[PBEsol] cubic Laves phase PuPt2: total magnetic moment = 5.13 μB/formula unit
[r2SCAN+rVV10] HgCdS2 (space group C2/c, #15): total magnetic moment = 0.00 μB/formula unit